DFT results

rhombohedral IrTe₆Ti₃ (space group No. 148) / DFT (r2SCAN) / magnetic moment: 0.00 μB per formula unit
monoclinic CaSn₂ (space group No. 12) / r2SCAN+rVV10 / magnetic moment: 0.00 μB per formula unit
AsS3 (space group P321) / r2SCAN+rVV10 / magnetic moment: 0.00 μB per formula unit
monoclinic Mo₂O₁₁Pa₂ (space group No. 12) / DFT (r2SCAN) / magnetic moment: 0.00 μB per formula unit
cubic Ba₂CoLaO₆ (space group No. 225) / AM05 (remark: another spin order may be lower) / magnetic moment: 2.0 μB per formula unit
monoclinic MoS₅SeTa₂ (space group No. 8) / r2SCAN+rVV10 / magnetic moment: 0.00 μB per formula unit
hexagonal BiCaCu (space group No. 194) / DFT (r2SCAN) / magnetic moment: 0.00 μB per formula unit
Mg2Zr7Pt (space group P4mm) / DFT (r2SCAN) / magnetic moment: 0.00 μB per formula unit
RbSnP (space group P63mc) / DFT (r2SCAN) / magnetic moment: 0.00 μB per formula unit
cubic InMnPd₂ (space group No. 225) / r2SCAN-L / magnetic moment: 4.31 μB per formula unit
monoclinic AsClFeLiO₄ (space group No. 11) / r2SCAN+U / magnetic moment: 0.00 μB per formula unit
tetragonal CuEuFTe (space group No. 129) / PBEsol+SOC / magnetic moment: 6.95 μB per formula unit
SrTi2HfO6 (space group R32) / vdW-DF-cx (remark: another spin order may be lower) / magnetic moment: 1.52 μB per formula unit
Ru2VO6 (space group C2/m) / r2SCAN+U / magnetic moment: 1.00 μB per formula unit
Nb5N6 (space group Cmmm) / DFT (r2SCAN) / magnetic moment: 0.00 μB per formula unit
ThCuAsO (space group P4/nmm) / r2SCAN+rVV10 / magnetic moment: 0.00 μB per formula unit
monoclinic Cl₄MoW (space group No. 8) / r2SCAN+U+rVV10 / magnetic moment: 0.00 μB per formula unit
rhombohedral selenium trioxide (SeO₃) (space group No. 148) / r2SCAN+rVV10 / magnetic moment: 0.00 μB per formula unit
Ti2O3 (space group Pbca) / r2SCAN+U (remark: the magnetic order is undecided) / magnetic moment: 0.00 μB per formula unit
tetragonal Ge₆Hf₂Nb₄Sb₅Te (space group No. 99) / DFT (r2SCAN) / magnetic moment: 0.00 μB per formula unit
α-sodium hydroxide (space group No. 63) / HSE06+D3 / magnetic moment: 0.00 μB per formula unit
LiRe2Al3 (space group P4/mmm) / r2SCAN+rVV10 / magnetic moment: 0.68 μB per formula unit
HfNb2Mo (space group F-43m) / DFT (r2SCAN) / magnetic moment: 0.00 μB per formula unit
rhombohedral Bi₂Hf₃S₁₂Sc₂ (space group No. 146) / r2SCAN+rVV10 / magnetic moment: 0.00 μB per formula unit